Simulation summary

GaP3 [R-3m] was studied in GGA-PBEsol, where its unit cell volume (hexagonal axes) equals 407.1 Å³, its number of formula units Z equals 6 and its volume per atom equals 16.96 Å³.